DFT results

Fe3GaN [No. 221] | DFT (LDA) | density of states N(E) averaged over approximately E_F ± 0.2 eV: 1.169 states/eV per atom
Zn2GeSiN4 [P21], Li on Zn's site, site 2a at 0.08 0 0.37, in equilibrium with the phases into which the crystal would decompose | r²SCAN with HSE06 band edges (remark: further charges may be stable) | E_form at the VBM (q = 0): 2.10 eV | E_form at the VBM (q = -1): 2.84 eV
Br5LiPuRb [No. 15] | r²SCAN+rVV10 | average electron effective mass: 25.00 m_0
Zr2CoPdCu2In2 [P-4m2] | DFT-r2SCAN | electric field gradient V_zz at In: -1.06 ×10²¹ V/m² | In quadrupolar asymmetry parameter η_Q: 0.15 | absolute value of the nuclear quadrupole coupling constant of indium: 19.7 MHz | highest-frequency In NQR line: 3.28 MHz
IrMgTiZn [No. 216] | DFT-r2SCAN | Mg–Ir nearest-neighbor distance: 2.70 Å | Ti–Zn nearest-neighbor distance: 2.70 Å
Ni3Pt5 [No. 65], NSP calculation | DFT-PBEsol (remark: doubtful) | density of states N(E) averaged over approximately E_F ± 0.4 eV: 1.782 states/eV per atom
akimotoite (magnesium metasilicate) [No. 148] | BLYP | single-crystal elastic constant C33: 326 GPa | single-crystal elastic constant C44: 83.4 GPa | single-crystal elastic constant C66: 136 GPa [measured: C33 = 382 GPa (ilmenite, single crystal), C44 = 106 GPa (ilmenite, single crystal), C66 = 152 GPa (ilmenite, single crystal)]
HgSeTe2Zn2 [No. 44], under uniaxial strain of +1% in the [010] direction, other dimensions fixed | PET-MAD-S 1.6+D3(BJ) (machine-learned potential) (remark: without LO-TO splitting) | highest optical phonon frequency at Γ: 198 cm-1
LiLuC2O6 [R-3], Hg substituting for Li, 1 in 4 | DFT-r2SCAN | unit cell dimension a: 4.932 Å | lattice parameter c: 16.43 Å | average distance from the dopant site to its 6 nearest neighbors: 2.566 Å | volume change per atom: 11.49 %
AgBr4Cs5 [No. 139], K replacing Cs (next to 6 Br), dopant: K, 10% | DFT-HSE06 | unit cell dimension a: 5.217 Å | lattice parameter c: 36.84 Å | average distance from the dopant site to its 6 nearest neighbors: 3.589 Å | volume change per atom: -2.147 %
pyrochlore Ir2Lu2O7 | DFT-r2SCAN | electric field gradient V_zz at Lu: -26.4 ×10²¹ V/m² | Lu quadrupolar asymmetry parameter η_Q: 0.00 | absolute value of the nuclear quadrupole coupling constant of lutetium: 2230 MHz | highest-frequency Lu NQR line: 478 MHz
BaSiF6 (barium fluosilicate) [No. 166], positive charge carriers (holes) | r²SCAN+SOC | thermopower at 900 K for a doping level of 1e+18 cm⁻³: 794 uV/K | thermopower at 900 K for a doping level of 1e+19 cm⁻³: 596 uV/K | thermopower at 900 K for a doping level of 1e+20 cm⁻³: 398 uV/K | thermopower at 900 K for a doping level of 1e+21 cm⁻³: 204 uV/K
glassy Hf0.56Sc0.25Si0.11Al0.08O1.835 | DFT-r2SCAN (remark: a learned potential made the glass) | static dielectric constant ε_0: 16.926
ZrAu6Ga [C2/m] | DFT-r2SCAN | absolute value of the nuclear quadrupole coupling constant of gallium: 23.2 MHz | highest-frequency Ga NQR line: 12.4 MHz
CuMgO4Pt [No. 74] | DFT-r2SCAN | electron mass parallel to the a-axis: 8.9 m_0 | conduction-band effective mass along c: 17 m_0 | electron mass parallel to the b-axis: 20 m_0
Ba2NbVO6 [I4/mmm] | r²SCAN+U | Ba RMS displacement per axis at 298 K: 0.076 Å | Nb RMS displacement per axis at 298 K: 0.055 Å | V RMS displacement per axis at 298 K: 0.058 Å | O RMS displacement per axis at 298 K: 0.077 Å
I6Li2Tc [No. 148] | r²SCAN+rVV10 shifted to the HSE06 gap | computed offset of the absorption onset above the band gap: 0.11 eV | photon energy hν at the 10 per micron onset of direct absorption: 2.05 eV | direct optical absorption coefficient α at λ = 589 nm: 15 per μm | ideal solar conversion efficiency of a 0.5 micron thick PV cell without phonon-assisted absorption: 24.1 %
Ag2Cl8RhTl [No. 10] | r²SCAN+rVV10 | electric field gradient V_zz at Tl: 19.9 ×10²¹ V/m² | Tl quadrupolar asymmetry parameter η_Q: 0.69 | electric field gradient V_zz at Ag: 5.47 ×10²¹ V/m² | Ag quadrupolar asymmetry parameter η_Q: 0.80 | electric field gradient V_zz at Rh: -6.73 ×10²¹ V/m² | Rh quadrupolar asymmetry parameter η_Q: 0.04
AgBaLi3 [No. 194] | r²SCAN+rVV10 | shear modulus: 10 GPa | Young modulus: 25 GPa
SScSeTl [No. 187] | B1WC | computed minimum direct energy gap: 2.397 eV
MnSe8V4 [No. 216] | r²SCAN and HSE06 (remark: signs depend on the cell's orientation) | piezoelectric stress coefficient e14: 0.05 C/m²
Ca3Cd2 [No. 71] | DFT-HSE06 | softest optical mode frequency at q = 0 (negative if unstable): 50.34 cm-1
Cs6Br2Cl3F [C2/m] | r²SCAN+rVV10 | energy above the hull (EAH): 73 meV atom⁻¹ | cohesive energy (E_coh): 3.31 eV/atom | volumetric mass density: 3.69 g/cm^3
RbLiPdCl6 [P312] | r²SCAN+rVV10 shifted to the HSE06 gap | zero-frequency electronic refractive index: 1.96 | high-frequency dielectric constant: 3.84 | refractive index at 589 nm: 2.13 | Δn (long-wavelength limit): 0.060 | refractive-index anisotropy at 589 nm: 0.103 | Abbe no.: 5.5
glassy Al0.89La0.11O1.5 | r²SCAN+rVV10 (remark: a learned potential made the glass) | specific mass: 3.68 g/cm^3
Au0.492Al0.508 [Fm-3m], random alloy | DFT-r2SCAN (remark: The cell didn't keep the structure that is given, since its atoms moved up to 2.1 Å from their sites and it was strained by 7%, so its values are those of a distorted form) | ΔH_mix: -243.7 meV atom⁻¹ | regular-solution interaction parameter: -0.975 eV per shared site | volumetric mass density: 10.37 g/cm^3 | relative excess volume V^E/V_Vegard: 6.8 %
C4Hf2NbSc [No. 10] | DFT-r2SCAN | elastic stiffness C46: 8.6 GPa
InSTi2 [No. 160] | DFT-r2SCAN | V/N: 17.7 Å³ per atom
CdCl2EuH2O2 [No. 156] | DFT-r2SCAN | reflection dip wavelength λ_dip: 480 nm | minimum reflectance of the dip: 6 %
AlB2-type magnesium diboride, S replacing B, substitution level 1/48 | BEEF-vdW (remark: doubtful: it includes the strain energy of another functional's geometry) | ΔE_sub: 0.07 eV
Pd2Si4Sr3 [No. 12] | DFT-r2SCAN | ⟨q_Bader⟩(Sr): 1.40 e | ⟨q_Bader⟩(Pd): -1.22 e | ⟨q_Bader⟩(Si): -0.44 e
CrF2O8P2V [No. 2] | r²SCAN+U | magnetic transition temperature (MFA): 17 K | paramagnetic Curie temperature θ_p: 17 K